Calculated properties

r²SCAN run on tetragonal Ni5B3 (I4/mcm) finished: ρλ product along the least favorable axis = 18.5 ×10⁻¹⁶ Ω m²
r²SCAN run on monoclinic Ag2AuGaF6 (C2/m) finished: energy above the convex hull = 42 meV/atom, cohesive energy = 3.52 eV atom⁻¹, density ρ = 7.08 g/cm^3, spin-orbit-corrected formation energy per atom = -1.787 eV atom⁻¹
r2SCAN + SOC run on orthorhombic VNiZn (Pmmn) finished: orbital moment per V atom (M ∥ a) = -0.004 Bohr magnetons, orbital magnetic moment of vanadium with spins along the b axis = -0.002 Bohr magnetons
r2SCAN+rVV10 run on ZnF2(101) on top of Nb2O5(100) finished: interfacial work of separation = 1.99 J/m2, shortest distance across the interface = 2.00 angstrom, interface dipole = 0.00537 eV
r²SCAN run on orthorhombic EuPtCd (Pnma) finished: B0 = 76 GPa
HSE06 + SOC run on GaN/AlxGa1−xN (x = 0.6875) heterojunction, (0001) orientation, at the in-plane lattice constant of GaN finished: band offset CBM(Al0.6875Ga0.3125N) − CBM(GaN) = 0.812 eV, calculated band gap of GaN = 3.223 eV, calculated band gap of Al0.6875Ga0.3125N = 4.447 eV
r2SCAN+rVV10 run on monoclinic C6H15BrN2O4 (P2_1) finished: rate of change of the band gap with pressure = 48.1 meV/GPa, calculated band gap volume deformation potential = -0.65 eV, calculated hydrostatic deformation potential of the lowest direct gap (dE/d ln V) = -0.73 eV, B = 13.5 GPa
r²SCAN run on monoclinic Na2Zn2TeO6 (C2/m) finished: energy above the convex hull = 0.0 meV/atom, cohesive energy = 3.82 eV atom⁻¹, density ρ = 5.03 g/cm^3, spin-orbit-corrected formation energy per atom = -1.594 eV atom⁻¹